* PaMnH6 in R-3m, #166: r2SCAN meta-GGA effective mass of electrons in the (001) plane 4.5 m_0, c-axis electron effective mass 3.7 m_0
* Cd4CrPaO8 in R3m, #160: r2SCAN+U effective mass of electrons in the (001) plane 0.45 m_0, c-axis electron effective mass 0.44 m_0